When orthorhombic sulfur (Cmme) (under 2 GPa) is calculated with HSE06+D3, the wavenumber of the lowest-lying optical phonon at the Brillouin zone centre (negative if imaginary) is 73.16 cm^-1.

When cubic Rb₂KCuF₆ (Fm3̄m) is calculated with r2SCAN shifted to the HSE06 gap, the direct absorption onset at α = 10 μm⁻¹ is 4.41 eV, the optical absorption coefficient for vertical transitions at a wavelength of 589 nm is 0.00 per μm and the ideal solar cell efficiency for a 0.5 μm thick absorber with direct absorption only is 0.0 %.